DFT results

compound; space group; theory; result
α-CdSO4; Pmn21; r²SCAN+rVV10; "unit cell volume (12 atoms) 143.8 Å³; volume per atom 11.98 Å³"
IrPtGe4; I4_1/amd, #141; PET-OMAD-S (machine-learned potential); "conventional cell volume (Z = 4) 418.4 Å³; volume per atom 17.43 Å³"
B2 PdCu; Pm-3m; HSE; unit-cell volume (Z = 1) 27.03 Å³
CoTiO3; R3c, #161; r²SCAN+U; cell volume (hexagonal axes, 30 atoms) 309.0 Å³
NaPtCrO4; P21/m; r²SCAN+U; cell volume V (14 atoms) 175.3 Å³
Li2In2TeSe3; C2, #5; MACE-MPA-0 (machine-learned potential); "volume of the conventional unit cell 455.6 Å³; number of formula units Z 2"
LaAu; Pnma, #62; r²SCAN; "unit-cell volume (Z = 4) 220.7 Å³; volume per atom 27.59 Å³"
CuCd2ScTe4; I-42m; HSE; cell volume (16 atoms) 527.4 Å³
NbCrMo; P3m1; revPBE; "unit cell volume 46.12 Å³; number of atoms in the cell 3"
CsFe2F7; P4/mbm, #127; r²SCAN+U; "volume of the unit cell (Z = 2) 311.0 Å³; volume per atom 15.55 Å³"
Ag2CdTiS4; I-4, #82; r²SCAN+rVV10; "unit-cell volume (Z = 2) 367.5 Å³; volume per atom 22.97 Å³"
CdZnSiGeAs4; I-4, #82; PET-MAD-S 1.6+D3(BJ) (machine-learned potential); unit cell volume (16 atoms) 366.9 Å³